Computed values

r2SCAN+rVV10 gives Zn2AlSbSe2 (space group P3m1, no. 156) a mean energy of the longitudinal polar phonons of 29 meV and a static permittivity behind the polarons of 10.7.